Computed values

Rb2ZnCdAs2 [P-4m2] was studied in HSE06, where its conventional cell volume equals 169.6 Å³ and its number of formula units Z equals 1.